At the HSE06 hybrid DFT level, the (110) surface of BiCrO4F [C2/m] (ending in half a plane of O over half a plane of O and Cr, from the bulk band edges) shows a VBM depth below vacuum of 9.1 eV.